Simulation summary

compound & space group & functional & magnitude of the Ru quadrupole coupling constant [MHz] & highest nuclear quadrupole resonance frequency of ruthenium [MHz] \\
\hline
orthorhombic Ca$_2$P$_4$Ru & Pbca & r²SCAN & 134 & 40.0 \\